First-principles data

bixbyite In2O3 (space group Ia-3), V on In's site, site 24d at 0.28 0 0.25 by r²SCAN with HSE06 band edges (remark: further charges may be stable) => E_ZPL (hole capture, initial charge +1) 1.66 eV, Franck-Condon shift d_FC for capture of a hole by a center of charge +1 0.65 eV, avg. phonon energy (h⁺ capture at q = +1) 66 meV, lower bound on the HR factor for hole capture at charge +1 9.9, classical activation barrier to radiationless hole capture at a centre of charge +1 0.39 eV, emission peak energy for radiative hole capture in charge state +1 1.01 eV
Br6 Pb1 Ti1 Tl1 (space group P1, no. 1) by r²SCAN+U+rVV10 => magnetization 0.042 T